Formula, Symmetry, Theory, Total magnetic moment [μB per formula unit]
In2SeS2, No. 70, r2SCAN meta-GGA, 0.00
Hf2OsAl, Fm-3m, r2SCAN meta-GGA, 0.00
SrNiHf2O6, No. 139, r2SCAN+U, 0.00
four-layer hexagonal BaRuO3, -, r2SCAN meta-GGA, 0.00